Simulation summary

PET-MAD, harmonic, on a structure that the potential relaxed and DFT didn't gives MoCu4O5 [P4212] an edge ratio ν_high/ν_low of the lowest-lying vibrational band gap predicted by an ML potential (1 for a gapless spectrum) of 1.46, a vibrational zero-point energy calculated with a machine learning force field of 59.5 meV atom⁻¹ and a MLIP vibrational entropy S_vib at 298 K of 252 J/(mol K). r2SCAN predicts that BaSrCa2Zn [P4/mmm] has an energy above the convex hull of 69 meV atom⁻¹, a cohesive energy of 1.94 eV per atom, a N(EF) of 0.92 per eV per atom, an unenhanced Sommerfeld coefficient γ of 10.85 mJ/(mol K²) and a volumetric mass density of 2.71 g cm⁻³. PBEsol predicts that Co2RhNb [P4/mmm] has a wavenumber of the lowest-lying optical phonon at the Brillouin zone centre (negative if imaginary) of 159.5 1/cm, an average linear CTE at 300 K of 7.987 10⁻⁶/K, a thermodynamic Grüneisen parameter γth at 300 K of 2.028, a constant-pressure heat capacity at 300 K of 96.32 J/(mol K) and an entropy (298.15 K) of 114.60 J/(mol K). a learned potential, harmonic, on a structure that the potential relaxed and DFT didn't predicts that InBe31PTe31 [P1] has an edge ratio ν_high/ν_low of the lowest-lying vibrational band gap predicted by an ML potential (1 for a gapless spectrum) of 1.23, a vibrational zero-point energy calculated with a machine learning force field of 53.6 meV atom⁻¹ and a MLIP vibrational entropy S_vib at 298 K of 1664 J/(mol K). PBEsol+DMFT predicts that NiAgGa4 [P4/mmm] has a γ of 5.124 mJ/(mol K²). PBEsol gives RbLiS [P4/nmm] an entropy (298.15 K) of 98.22 J/(mol K). r2SCAN predicts that Ga2GeO5 [Cmcm] has an entropy of lattice vibrations at 50 K of 7.2 J/(mol K), an entropy of lattice vibrations at 100 K of 31.2 J/(mol K), an entropy of lattice vibrations at 200 K of 88.8 J/(mol K), an entropy of lattice vibrations at 298 K of 140.0 J/(mol K), an entropy of lattice vibrations at 600 K of 256.0 J/(mol K) and an entropy of lattice vibrations at 1000 K of 352.0 J/(mol K). r2SCAN predicts that Ca10Si6F [I-42m] has an energy above the convex hull of 6 meV atom⁻¹, a cohesive energy of 3.81 eV per atom, a N(EF) of 0.57 per eV per atom, an unenhanced Sommerfeld coefficient γ of 23.0 mJ/(mol K²) and a volumetric mass density of 2.29 g cm⁻³.